{"compound": "CsAcHgTe3", "space_group": "Cmcm", "method": "r²SCAN+rVV10", "Cs-site Vzz [×10²¹ V/m²]": -0.62, "EFG asymmetry parameter η at the Cs site": 0.40, "size of the Cs NMR quadrupolar coupling CQ [MHz]": 0.052, "highest pure quadrupole resonance frequency of cesium [MHz]": 0.011, "Ac-site Vzz [×10²¹ V/m²]": 6.65}
{"compound": "Cr2MnNi9", "space_group": "P4/mmm", "method": "r²SCAN + SOC", "spin-only magnetisation [T]": 1.11}